surface with HO–Si(CH₂)–O–Si–H dimers at a strain of +0.5% by VASP (PBE, initial state) => O 1s shift -0.17 eV, Si 2p shift of the right atom 0.46 eV
H2N–Si–CH2–Si(O)(O)–F dimers at +1.5% strain by r2SCAN ΔSCF with a full core hole => O 1s shift -0.32 eV, Si 2p shift of the right atom 3.32 eV